First-principles data

Within r²SCAN, the (110) surface of A15 V3Au (Pm-3n) (ending in half a plane of Au over V) is found to have a mean in-plane tensile surface stress of 1.7 N/m.

Within r2SCAN+rVV10, monoclinic Ba₃Cd₂As₄(100) (C2/m, No. 12) (top layer As, then Cd) is found to have a mean in-plane tensile surface stress of 0.4 N/m.

Within r²SCAN, orthorhombic BaAu₂Al(100) (Pnma, No. 62) (top layer Al, then Ba) is found to have a mean in-plane tensile surface stress of -0.1 N/m.

Within r²SCAN, tetragonal BeZnGe₂As₄(102) (I4̄2m, No. 121) (top layer As, then BeZnGe₂As₂) is found to have a mean in-plane tensile surface stress of 0.6 N/m.

The (113) surface plane of coccinite (mercury(II) iodide) (top layer I, then Hg) was studied in r2SCAN+rVV10, where its mean in-plane tensile surface stress equals 0.0 N/m.

cubic PtIn₂(100) (Fm3̄m, No. 225) (top layer half a plane of In, then Pt) was studied in r²SCAN, where its mean in-plane tensile surface stress equals 0.4 N/m.

Within r2SCAN+rVV10, CaAl2Si2-type BaMg₂As₂(101̄1) (P3̄m1, No. 164) (top layer Mg, then As) is found to have a mean in-plane tensile surface stress of 0.4 N/m.

The (10-10) surface of Hf3ZrN4 (P63/mmc) (ending in Zr (out of Hf2ZrN2) over 2 N (out of Hf2N4), 2 Hf (out of Hf2ZrN2), ZrN2 (out of Hf2ZrN2), Hf2N2 (out of Hf2N4), Hf2N2 (out of Hf2ZrN2) and Hf2ZrN2) was studied in r²SCAN, where its mean in-plane tensile surface stress equals 2.1 N/m.